Simulation summary

Formula & Space group & Theory & Result \\
\hline
V-Cr-Ru-Ga compound VCrRuGa & F-43m, No. 216 & r²SCAN & energy above the convex hull 13 meV per atom; cohesive energy Ec 4.66 eV/atom; DOS at the Fermi level 0.56 per eV per atom; bare Sommerfeld coefficient 5.32 mJ/(mol K²); volumetric mass density 8.46 g/cc \\
Ca2PtInO6 (calcium platinum indium oxide) & P2_1/c, No. 14 & r²SCAN & energy above the convex hull 52 meV per atom; cohesive energy Ec 4.91 eV/atom; DOS at the Fermi level 0.43 per eV per atom; bare Sommerfeld coefficient 10.1 mJ/(mol K²); volumetric mass density 6.59 g/cc; E_form (SOC) -2.002 eV/atom \\
Sr-Pd-Au compound Sr5Pd2Au2 & Cmce, No. 64 & r²SCAN & energy above the convex hull 20 meV per atom; cohesive energy Ec 3.32 eV/atom; DOS at the Fermi level 0.48 per eV per atom; bare Sommerfeld coefficient 10.17 mJ/(mol K²); volumetric mass density 6.38 g/cc; E_form (SOC) -0.644 eV/atom \\
Ba3Al2SnGe (barium aluminum tin germanide) & Imm2, No. 44 & r²SCAN & energy above the convex hull 10 meV per atom; cohesive energy Ec 3.52 eV/atom; DOS at the Fermi level 0.36 per eV per atom; bare Sommerfeld coefficient 5.95 mJ/(mol K²); volumetric mass density 4.57 g/cc; E_form (SOC) -0.605 eV/atom \\
Li5RhO5 (lithium rhodium oxide) & C2/m, No. 12 & r²SCAN & energy above the convex hull 36 meV per atom; cohesive energy Ec 4.18 eV/atom; DOS at the Fermi level 0.14 per eV per atom; bare Sommerfeld coefficient 3.7 mJ/(mol K²); volumetric mass density 3.59 g/cc \\
La2NiPdGe2 (lanthanum nickel palladium germanide) & P-6m2, No. 187 & r²SCAN & energy above the convex hull 34 meV per atom; cohesive energy Ec 4.92 eV/atom; DOS at the Fermi level 1.05 per eV per atom; bare Sommerfeld coefficient 14.88 mJ/(mol K²); volumetric mass density 7.31 g/cc \\
Nb-Ir-Al compound NbIrAl2 & P4/mmm, No. 123 & r²SCAN & energy above the convex hull 70 meV per atom; cohesive energy Ec 5.90 eV/atom; DOS at the Fermi level 0.26 per eV per atom; bare Sommerfeld coefficient 2.44 mJ/(mol K²); volumetric mass density 9.37 g/cc; E_form (SOC) -0.701 eV/atom \\
Y-Ni-Ga compound Y2Ni3Ga6 & P-62m, No. 189 & r²SCAN & energy above the convex hull 88 meV per atom; cohesive energy Ec 4.11 eV/atom; DOS at the Fermi level 0.50 per eV per atom; bare Sommerfeld coefficient 12.9 mJ/(mol K²); volumetric mass density 6.87 g/cc \\
La-Ru-Sn compound La2RuSn2 & C2/m, No. 12 & r²SCAN & energy above the convex hull 63 meV per atom; cohesive energy Ec 4.82 eV/atom; DOS at the Fermi level 0.76 per eV per atom; bare Sommerfeld coefficient 9.00 mJ/(mol K²); volumetric mass density 7.51 g/cc; E_form (SOC) -0.684 eV/atom \\
Sr-Rh-Zn compound SrRh2Zn5 & Immm, No. 71 & r²SCAN & energy above the convex hull 73 meV per atom; cohesive energy Ec 2.83 eV/atom; DOS at the Fermi level 0.36 per eV per atom; bare Sommerfeld coefficient 6.80 mJ/(mol K²); volumetric mass density 6.91 g/cc \\
Zr4Mn7Ge6 (zirconium manganese germanide) & Im-3m, No. 229 & r²SCAN & energy above the convex hull 98 meV per atom; cohesive energy Ec 4.50 eV/atom; DOS at the Fermi level 0.57 per eV per atom; bare Sommerfeld coefficient 22.8 mJ/(mol K²); volumetric mass density 7.27 g/cc \\
Sr2Pd6AlSi (strontium palladium aluminum silicide) & C2/m, No. 12 & r²SCAN & energy above the convex hull 90 meV per atom; cohesive energy Ec 4.33 eV/atom; DOS at the Fermi level 0.32 per eV per atom; bare Sommerfeld coefficient 7.5 mJ/(mol K²); volumetric mass density 7.04 g/cc \\
Ti-Nb-Pt compound TiNb5Pt2 & P-4m2, No. 115 & r²SCAN & energy above the convex hull 0.0 meV per atom; cohesive energy Ec 6.55 eV/atom; DOS at the Fermi level 0.81 per eV per atom; bare Sommerfeld coefficient 15.28 mJ/(mol K²); volumetric mass density 10.99 g/cc; E_form (SOC) -0.532 eV/atom \\
N4I & Pna2_1, No. 33 & r²SCAN+rVV10 & energy above the convex hull 31 meV per atom; cohesive energy Ec 4.13 eV/atom; DOS at the Fermi level 0.05 per eV per atom; bare Sommerfeld coefficient 0.55 mJ/(mol K²); volumetric mass density 2.32 g/cc; E_form (SOC) -0.007 eV/atom \\
YMg2Al5 & I4/mmm & r²SCAN & energy above the convex hull 74 meV per atom; cohesive energy Ec 3.36 eV/atom; DOS at the Fermi level 0.36 per eV per atom; bare Sommerfeld coefficient 6.80 mJ/(mol K²); volumetric mass density 2.96 g/cc \\
NiFeBr6 (nickel iron bromide) & C2/m, No. 12 & r²SCAN+U+rVV10 & energy above the convex hull 125 meV per atom; DOS at the Fermi level 0.72 per eV per atom; bare Sommerfeld coefficient 13.60 mJ/(mol K²); volumetric mass density 4.57 g/cc \\